DFT results

[r²SCAN] K4In3GaP4 in Pm: magnetic moment = 0.00 μB/formula unit
[r²SCAN] Fe2InO4 in C2/m: net moment = 0.00 μB/formula unit